Compound; Space group; Functional; Remark; Magnetic moment per formula unit [μB]
Th3P4-type La3S4; -; r2SCANh; -; 0.00
ZnInTe; Imm2; r2SCAN+rVV10; -; 0.00
CaMg3(CO3)4; R32; r²SCAN; -; 0.00
K3PaBr6; P21/c; r2SCAN+rVV10; -; 2.0
AgAu2; Immm; r²SCAN; -; 0.00
K3Mn6O13; C2/m; PBE+U; another spin order may be lower; 19.01
Gd2SiB; Amm2; r²SCAN; -; 0.00
Cd2MnI6; P-31m; r2SCAN+rVV10; other calculations of this phase find no net moment; 5.00
Ni3Cu; I4/mmm; GGA-PBEsol; -; 1.53
Nb4ReAl3; I4/mcm; r²SCAN; -; 0.00
GeSbTe; P3m1; r2SCAN+rVV10; -; 0.00
MgH(BH4); Pbcm; r²SCAN; -; 0.00